At the r2SCAN level, As4Ca2HfSc (P2/m) shows a plasma frequency of 3.06 eV, a rms Fermi velocity of 5.49 ×10⁵ m/s, a resistivity times mean free path of 30.5 ×10⁻¹⁶ Ω m², a lowest plasma frequency of 2.33 eV, a highest plasma frequency of 3.40 eV and a resistivity times mean free path along best axis of 25.0 ×10⁻¹⁶ Ω m².

According to r2SCAN+rVV10, MoS7SeTa3 (R3m) has a plasma frequency of 2.11 eV, a rms Fermi velocity of 2.64 ×10⁵ m/s, a resistivity times mean free path of 32.5 ×10⁻¹⁶ Ω m², a lowest plasma frequency of 0.42 eV, a highest plasma frequency of 2.56 eV and a resistivity times mean free path along best axis of 22.1 ×10⁻¹⁶ Ω m².

At the r2SCAN level, GeScSi (Cmcm) shows a plasma frequency of 5.64 eV, a rms Fermi velocity of 8.00 ×10⁵ m/s, a resistivity times mean free path of 13.1 ×10⁻¹⁶ Ω m², a lowest plasma frequency of 4.38 eV, a highest plasma frequency of 6.68 eV and a resistivity times mean free path along best axis of 9.73 ×10⁻¹⁶ Ω m².

According to r2SCAN, Sr3Mg2In3 (Immm) has a plasma frequency of 3.56 eV, a rms Fermi velocity of 5.91 ×10⁵ m/s, a resistivity times mean free path of 25.4 ×10⁻¹⁶ Ω m², a lowest plasma frequency of 2.91 eV, a highest plasma frequency of 3.92 eV and a resistivity times mean free path along best axis of 18.6 ×10⁻¹⁶ Ω m².

At the r2SCAN level, BS2SeY4 (I-4m2) shows a plasma frequency of 3.40 eV, a rms Fermi velocity of 6.33 ×10⁵ m/s, a resistivity times mean free path of 27.9 ×10⁻¹⁶ Ω m², a lowest plasma frequency of 2.83 eV, a highest plasma frequency of 3.65 eV and a resistivity times mean free path along best axis of 25.3 ×10⁻¹⁶ Ω m².

According to r2SCAN, CuLi6Pt2 (R-3m) has a plasma frequency of 5.61 eV, a rms Fermi velocity of 7.95 ×10⁵ m/s, a resistivity times mean free path of 13.1 ×10⁻¹⁶ Ω m², a lowest plasma frequency of 4.48 eV, a highest plasma frequency of 7.38 eV and a resistivity times mean free path along best axis of 8.22 ×10⁻¹⁶ Ω m².

According to r2SCAN, Au6InMg (Amm2) has a plasma frequency of 7.06 eV, a rms Fermi velocity of 10.8 ×10⁵ m/s, a resistivity times mean free path of 11.4 ×10⁻¹⁶ Ω m², a lowest plasma frequency of 6.59 eV, a highest plasma frequency of 7.91 eV and a resistivity times mean free path along best axis of 9.17 ×10⁻¹⁶ Ω m².

At the r2SCAN level, Sc3RhZn (Cmcm) shows a plasma frequency of 2.33 eV, a rms Fermi velocity of 2.37 ×10⁵ m/s, a resistivity times mean free path of 23.6 ×10⁻¹⁶ Ω m², a lowest plasma frequency of 2.06 eV, a highest plasma frequency of 2.76 eV and a resistivity times mean free path along best axis of 17.7 ×10⁻¹⁶ Ω m².

According to r2SCAN, ordered MoAs0.5P0.5 (Imm2) has a plasma frequency of 4.17 eV, a rms Fermi velocity of 3.97 ×10⁵ m/s, a resistivity times mean free path of 12.1 ×10⁻¹⁶ Ω m², a lowest plasma frequency of 3.84 eV, a highest plasma frequency of 4.48 eV and a resistivity times mean free path along best axis of 11.1 ×10⁻¹⁶ Ω m².

At the r2SCAN level, AmCdHg2 (Fm-3m) shows a plasma frequency of 3.51 eV, a rms Fermi velocity of 4.99 ×10⁵ m/s and a resistivity times mean free path of 21.5 ×10⁻¹⁶ Ω m².

According to r2SCAN, Ca2Ge4PdZn3 (P-4m2) has a plasma frequency of 4.76 eV, a rms Fermi velocity of 6.94 ×10⁵ m/s, a resistivity times mean free path of 16.4 ×10⁻¹⁶ Ω m², a lowest plasma frequency of 3.74 eV, a highest plasma frequency of 5.19 eV and a resistivity times mean free path along best axis of 14.4 ×10⁻¹⁶ Ω m².

According to r2SCAN, Au3Ba2Sb (Fmmm) has a plasma frequency of 2.79 eV, a rms Fermi velocity of 5.14 ×10⁵ m/s, a resistivity times mean free path of 39.1 ×10⁻¹⁶ Ω m², a lowest plasma frequency of 1.05 eV, a highest plasma frequency of 3.38 eV and a resistivity times mean free path along best axis of 26.6 ×10⁻¹⁶ Ω m².

According to r2SCAN, TiRh2Ir (P4/mmm) has a plasma frequency of 6.15 eV, a rms Fermi velocity of 5.44 ×10⁵ m/s, a resistivity times mean free path of 7.51 ×10⁻¹⁶ Ω m², a lowest plasma frequency of 5.91 eV, a highest plasma frequency of 6.60 eV and a resistivity times mean free path along best axis of 6.65 ×10⁻¹⁶ Ω m².

At the r2SCAN level, Al4Ca2Sr (Immm) shows a plasma frequency of 4.22 eV, a rms Fermi velocity of 6.36 ×10⁵ m/s, a resistivity times mean free path of 18.7 ×10⁻¹⁶ Ω m², a lowest plasma frequency of 2.58 eV, a highest plasma frequency of 6.04 eV and a resistivity times mean free path along best axis of 10.0 ×10⁻¹⁶ Ω m².

According to r2SCAN+U, O13P2W3 (P21/m) has a plasma frequency of 1.35 eV, a rms Fermi velocity of 6.75 ×10⁵ m/s, a resistivity times mean free path of 182 ×10⁻¹⁶ Ω m², a lowest plasma frequency of 0.02 eV, a highest plasma frequency of 2.34 eV and a resistivity times mean free path along best axis of 60.6 ×10⁻¹⁶ Ω m².

According to r2SCAN, Pt3Ru2 (R-3m) has a plasma frequency of 7.57 eV, a rms Fermi velocity of 5.65 ×10⁵ m/s, a resistivity times mean free path of 5.21 ×10⁻¹⁶ Ω m², a lowest plasma frequency of 4.75 eV, a highest plasma frequency of 8.65 eV and a resistivity times mean free path along best axis of 4.07 ×10⁻¹⁶ Ω m².